Computed values

GGA-PBEsol run on PdNi₆Co₂In₃ (P3m1) finished: cell volume (Z = 1) = 155.4 Å³
GGA-PBEsol run on K₂CdCl₄ (I4/mmm) finished: unit cell volume = 413.0 Å³, number of formula units Z = 2
r²SCAN run on Ag₃ZnO₂ (Pmm2) finished: unit-cell volume (Z = 4) = 349.7 Å³, volume per atom = 14.57 Å³
r²SCAN run on Sc3O4Br (Cmcm) finished: unit cell volume (Z = 4) = 450.2 Å³, volume per atom = 14.07 Å³